compound & space group & system & theory & remark & result \\
\hline
indium gallium sulfide (InGaS$_3$) & Cmc2$_1$, #36 & gallium monovacancy & r2SCAN+rVV10 with HSE06 band edges & further charges may be stable & (+/3+) charge transition level above the VBM 0.70 eV; (+/3+) charge transition level below the CBM 2.07 eV; (−/+) charge transition level above the VBM 1.58 eV; (−/+) charge transition level below the CBM 1.19 eV \\
Si2SeS3 & Cm & N on S's site, site 2a at 0.62 0 0.32 & r2SCAN+rVV10 with HSE06 band edges & further charges may be stable & (−/0) charge transition level above the VBM 1.62 eV; (−/0) charge transition level below the CBM 1.87 eV \\
BaV$_2$TeO$_8$ & P2$_1$/c, #14 & oxygen monovacancy, Wyckoff position 4e at (0.37, 0.54, 0.95) & r2SCAN with HSE06 band edges & further charges may be stable & (+/2+) charge transition level above the VBM 2.38 eV; (+/2+) charge transition level below the CBM 1.50 eV \\
α-CaF$_2$ & - & oxygen substitutional on fluorine & PBE0 & - & (−/0) charge transition level above the VBM 4.60 eV \\
sodium lead iodide (Na$_2$PbI$_4$) & Cmmm, #65 & europium substitutional on sodium & r2SCAN+rVV10 with HSE06 band edges & - & (−/+) charge transition level above the VBM 2.93 eV; (−/+) charge transition level below the CBM 0.64 eV; (2−/−) charge transition level above the VBM 3.28 eV; (2−/−) charge transition level below the CBM 0.29 eV \\
Ba2SrAs4 & Fdd2 & interstitial H & HSE06 & - & (−/+) charge transition level above the VBM 0.74 eV; (−/+) charge transition level below the CBM 0.44 eV \\
ZnMo2O7 & P21 & O vacancy, site 2a at 0.25 0.79 0.41 & DD-RSH-CAM & From another starting structure this defect rearranged the whole cell, so a lower form exists, its energies are upper limits, and its levels may be wrong & (+/2+) charge transition level above the VBM 3.96 eV; (+/2+) charge transition level below the CBM 3.10 eV; (0/+) charge transition level above the VBM 5.48 eV; (0/+) charge transition level below the CBM 1.59 eV \\
bismuth rhodium selenide (BiRhSe) & P2$_1$3, #198 & chlorine substitutional on selenium & DD-RSH-CAM & further charges may be stable & (0/+) charge transition level above the VBM 0.50 eV; (0/+) charge transition level below the CBM 0.02 eV \\
C$_{17}$H$_{16}$N$_2$ & P-1, #2 & sulfur substitutional on nitrogen, Wyckoff position 2i (0.17, 0.87, 0.19) & r2SCAN+rVV10 with HSE06 band edges & - & (−/0) charge transition level above the VBM 3.25 eV; (−/0) charge transition level below the CBM 0.33 eV \\
zinc scandium sulfide (ZnSc$_2$S$_4$) & Fd-3m, #227 & zirconium substitutional on scandium & r2SCAN with HSE06 band edges & - & (0/+) charge transition level above the VBM 1.55 eV; (0/+) charge transition level below the CBM 0.02 eV \\
magnesium scandium gallium oxide (MgScGaO$_4$) & Imma, #74 & zinc substitutional on gallium & r2SCAN with HSE06 band edges & further charges may be stable & (−/0) charge transition level above the VBM 0.75 eV; (−/0) charge transition level below the CBM 4.03 eV \\
Ba2YTaO6 & Fm-3m & interstitial H & HSE06 & The perfect crystal gains by a distortion that a defect or a carrier set off in another calculation, so it is probably unstable at 0 K, and these numbers are for the undistorted form & (−/+) charge transition level above the VBM 3.95 eV; (−/+) charge transition level below the CBM 1.01 eV \\
ruthenium aluminum silicide (Ru$_3$Al$_2$Si$_3$) & P-1, #2 & interstitial aluminum & r2SCAN with HSE06 band edges & further charges may be stable & (+/3+) charge transition level above the VBM 0.41 eV; (+/3+) charge transition level below the CBM 0.19 eV \\
cesium platinum carbide (Cs$_2$PtC$_2$) & P-3m1, #164 & aluminum substitutional on carbon & r2SCAN with HSE06 band edges & - & (0/+) charge transition level above the VBM 0.28 eV; (0/+) charge transition level below the CBM 1.65 eV; (−/0) charge transition level above the VBM 1.33 eV; (−/0) charge transition level below the CBM 0.60 eV \\
scandium aluminum nitride (ScAl$_7$N$_8$) & Cm, #8 & nitrogen-on-aluminum antisite, position 2a, x/a = 0.51, y/b = 0, z/c = 0.01 & HSE06 & - & (+/2+) charge transition level above the VBM 1.42 eV; (+/2+) charge transition level below the CBM 3.96 eV; (0/+) charge transition level above the VBM 1.45 eV; (0/+) charge transition level below the CBM 3.93 eV; (−/0) charge transition level above the VBM 2.72 eV; (−/0) charge transition level below the CBM 2.66 eV \\
magnesium zinc selenide (MgZnSe$_2$) & P3m1, #156 & fluorine substitutional on selenium, on the 1b lattice site, (x, y, z) = (1/3, 2/3, 0.13) & r2SCAN+rVV10 with HSE06 band edges & - & (−/+) charge transition level above the VBM 2.46 eV; (−/+) charge transition level below the CBM 0.31 eV \\
amorphous yttrium-oxygen (40 at.% Y and 60 at.% O) & - & interstitial aluminum, site-averaged & r2SCAN & the same calculation in HSE06 failed its lab check; a learned potential made the glass & (2+/3+) charge transition level above the VBM 3.63 eV; (+/2+) charge transition level above the VBM 2.93 eV; (+/3+) charge transition level above the VBM 3.28 eV \\
Ca$_5$(BO$_3$)$_3$F & Cm, #8 & silicon substitutional on boron, 4b site (0.42, 0.3, 0.05) & HSE06 & - & (−/+) charge transition level above the VBM 4.82 eV; (−/+) charge transition level below the CBM 1.22 eV \\
KDyS2 & R-3m & interstitial H & HSE06 & 4f levels left out & (−/+) charge transition level above the VBM 2.16 eV; (−/+) charge transition level below the CBM 1.06 eV \\
intermetallic ZrAuIn & F-43m, #216 & zirconium monovacancy & HSE06 & - & (2−/−) charge transition level above the VBM 0.53 eV; (2−/−) charge transition level below the CBM 0.15 eV; (3−/2−) charge transition level above the VBM 0.61 eV; (3−/2−) charge transition level below the CBM 0.07 eV \\
neodymium erbium sulfide (NdEr$_3$S$_6$) & P2$_1$/m, #11 & erbium-on-neodymium antisite & HSE06 & 4f levels left out & (0/2+) charge transition level above the VBM 0.13 eV; (0/2+) charge transition level below the CBM 1.67 eV \\
W2MoSe6 & P-6m2 & Ni on W's site & r2SCAN+rVV10 with HSE06 band edges & - & (2−/−) charge transition level above the VBM 1.16 eV; (2−/−) charge transition level below the CBM 0.37 eV \\
indium tin oxide (In$_2$SnO$_5$) & Cmcm, #63 & zirconium substitutional on indium & r2SCAN with HSE06 band edges & - & (0/+) charge transition level above the VBM 2.89 eV; (0/+) charge transition level below the CBM 0.03 eV \\
Li$_2$(OH)I & Pnma, #62 & holmium substitutional on lithium & DD-RSH-CAM & 4f levels left out & (+/2+) charge transition level above the VBM 4.66 eV; (+/2+) charge transition level below the CBM 2.67 eV; (0/+) charge transition level above the VBM 5.80 eV; (0/+) charge transition level below the CBM 1.53 eV; (−/0) charge transition level above the VBM 6.35 eV \\